Simulation summary

[r2SCAN with HSE06 band edges] CuS/CdS(0001) Schottky contact (remark: this method failed its lab check): Schottky barrier height for electrons = 0.54 eV, Schottky barrier height for holes = 1.62 eV
[HSE06 hybrid DFT] KAgZn3O4 (Cm): computed minimum direct band gap = 1.746 eV
[DFT (PBEsol)] monoclinic Cd₆SeS₃Te₂ (C2, monoclinic): V/N = 28 Å³ per atom
[HSE06+SOC] orthorhombic Zn₂SnO₄ (zinc orthostannate) (Cmmm, orthorhombic), n-type carriers: Seebeck coefficient (1e+18 cm⁻³ doping, 600 K) = -400 uV/K, Seebeck coefficient (1e+19 cm⁻³ doping, 600 K) = -210 uV/K, Seebeck coefficient (1e+20 cm⁻³ doping, 600 K) = -68 uV/K
[r2SCAN meta-GGA] LaPt₅/InP(001) Schottky contact: interface energy = 0.17 J m-2
[r2SCAN meta-GGA] orthorhombic K₂Cu₂STe (Amm2, orthorhombic): CBM effective mass = 0.36 m0
[r2SCAN shifted to the HSE06 gap] tetragonal Zr₃SiO₈ (I4̄2m, tetragonal): direct-transition absorption onset at α = 1 × 10⁴ cm⁻¹ = 5.88 eV, computed E_onset − E_g = 0.22 eV, direct-transition absorption onset at α = 10 × 10⁴ cm⁻¹ = 6.08 eV, direct absorption coefficient at 589 nm = 0.00 per μm, ideal solar cell efficiency η (thickness L = 0.5 μm, direct absorption) = 0.0 %
[r2SCAN+rVV10 and r2SCAN] low-temperature germanium disulfide (Fdd2, orthorhombic): maximum longitudinal piezoelectric stress coefficient = 0.09 C m⁻², largest longitudinal piezoelectric charge coefficient = 3.2 pC/N, maximum shear piezoelectric charge constant = 8.7 pC/N, magnitude of the hydrostatic piezoelectric strain constant = 2.4 pC/N, maximum longitudinal piezoelectric voltage coefficient = 51.8 mV m/N, largest electromechanical coupling k_t² = 0.4 %